{"formula": "Pb₃HgHo₂(0 1 0)", "sg": "Cmmm", "xc": "DFT-r2SCAN", "electron work function [eV]": 3.61}
{"formula": "Rh₄Mn₁₂N", "sg": "P2/m", "xc": "DFT-r2SCAN", "nearest-neighbour bond length d(Mn–N) [Å]": 1.94, "first-neighbor distance r(Mn–Mn) [Å]": 2.57, "nearest-neighbour bond length d(Mn–Rh) [Å]": 2.63}
{"formula": "Al₃Ir₄Ta", "sg": "P4/mmm", "xc": "DFT-r2SCAN", "unscreened Drude ħω_p [eV]": 5.74, "solar absorptance α_s (opaque) [%]": 47, "visible transmittance T_vis at a film thickness of 10 nm [%]": 25, "hyperbolic window width [eV]": 0.00, "average interband contribution to Im(ε) in the 800–2500 nm range": 12}
{"formula": "Nb₄FeS₈", "sg": "C2/m", "xc": "r²SCAN+rVV10", "E_exfol [meV/Å^2]": 27.1, "energy of exfoliation [meV per atom]": 40, "density of states D(E_F) of the free-standing layer [per eV per atom]": 0.37, "monolayer work function [eV]": 6.18, "geometric thickness of one layer (without vdW radii) [Å]": 9.19}
{"formula": "Ta3Ni7", "sg": "P-1", "xc": "DFT-r2SCAN", "n(Ta 5d) per atom summed over filled states": 4.1, "normalized first moment of the occupied Ta 5d projected density of states about E_F [eV]": -3.18, "n(Ni 3d) per atom summed over filled states": 8.8, "normalized first moment of the occupied Ni 3d projected density of states about E_F [eV]": -2.42}
{"formula": "CoSc₂La", "sg": "P4/mmm", "xc": "DFT-r2SCAN", "mean Bader effective charge Q_B of La [e]": -0.22, "mean Bader effective charge Q_B of Sc [e]": 1.17, "mean Bader effective charge Q_B of Co [e]": -2.11}
{"formula": "Ti₂PbBaO₆", "sg": "Amm2", "xc": "DFT-PBEsol", "formation energy per atom [eV atom⁻¹]": -2.84}
{"formula": "Ca₂Fr₃H₇", "sg": "I4/mmm", "xc": "DFT-r2SCAN", "in-plane electron effective mass m*_ab [m₀]": 0.41}
{"formula": "AgCuAl2Se4", "sg": "I-42m", "xc": "DFT-r2SCAN", "isochoric specific heat capacity (298 K) [kJ/(kg K)]": 0.341}
{"formula": "VTl₂F₆", "sg": "C2/m", "xc": "r²SCAN+U", "Tl-site V_zz [×10²¹ V/m²]": -1.59, "EFG asymmetry parameter η at the Tl site": 0.91, "V-site V_zz [×10²¹ V/m²]": 8.73, "EFG asymmetry parameter η at the V site": 0.14, "size of the V NMR quadrupolar coupling C_Q [MHz]": 11.0, "highest V NQR frequency [MHz]": 2.35}
{"formula": "RuSbP", "sg": "Pmn2₁", "case": "conduction electrons", "xc": "r²SCAN + spin-orbit coupling", "remark": "The undoped crystal's own electrons and holes change the coefficient by 10 μV/K or more up to 10¹⁸ per cm³ at 300 K, up to 10²⁰ at 600 K and up to 10²⁰ at 900 K, and the second set's often at heavier doping and lower temperature too. Those values hang on the gap, and on giving electrons and holes the same relaxation time. r2SCAN usually makes a gap too narrow. HSE06 gives these bands a gap of 0.61 eV", "maximum power factor divided by relaxation time at 300 K [×10¹⁰ W/(m K² s)]": 8.9, "maximum power factor divided by relaxation time at 600 K [×10¹⁰ W/(m K² s)]": 27, "maximum power factor divided by relaxation time at 900 K [×10¹⁰ W/(m K² s)]": 51}
{"formula": "CdCuAgSiTe₄", "sg": "I-4", "case": "conduction electrons", "xc": "r²SCAN + spin-orbit coupling", "remark": "The undoped crystal's own electrons and holes change the coefficient by 10 μV/K or more up to 10¹⁸ per cm³ at 900 K, and the second set's often at heavier doping and lower temperature too. Those values hang on the gap, and on giving electrons and holes the same relaxation time. r2SCAN usually makes a gap too narrow. HSE06 gives these bands a gap of 0.96 eV", "Seebeck coefficient S at T = 600 K and doping concentration 1e+18 cm⁻³ [μV K⁻¹]": -395, "Seebeck coefficient S at T = 600 K and doping concentration 1e+19 cm⁻³ [μV K⁻¹]": -238, "Seebeck coefficient S at T = 600 K and doping concentration 1e+20 cm⁻³ [μV K⁻¹]": -116}
{"formula": "Sn3GeO8", "sg": "P-4m2", "case": "at 2.5 GPa", "xc": "PET-MAD-S 1.6+D3(BJ) (machine-learned potential)", "frequency of the lowest Γ-point optical mode (negative values denote imaginary frequencies) [cm-1]": 39.88}
{"formula": "Al₄Pd₂Sc", "sg": "Pnma", "xc": "DFT-r2SCAN", "absorption cross section per particle volume (C_abs/V) for a small sphere immersed in water, 400 to 700 nm [μm²/μm³]": 17, "absorption cross section per particle volume (C_abs/V) for a small sphere immersed in water, 700 to 1350 nm [μm²/μm³]": 5.7}
{"formula": "BiBa₃NaO₆", "sg": "R-3c", "case": "conduction electrons", "xc": "r²SCAN + spin-orbit coupling", "maximum power factor divided by relaxation time at 300 K [×10¹⁰ W/(m K² s)]": 2.9, "maximum power factor divided by relaxation time at 600 K [×10¹⁰ W/(m K² s)]": 7.5, "maximum power factor divided by relaxation time at 900 K [×10¹⁰ W/(m K² s)]": 12}
{"formula": "Mg₂PbBa₃F₁₂", "sg": "Amm2", "xc": "DFT-r2SCAN", "hole conductivity effective mass (directional harmonic mean) [m₀]": 1.954, "energy relative to the composition-weighted average of Ba₂MgF₆ and Pb₂MgF₆ in their I4/mmm forms [meV per atom]": -15.47}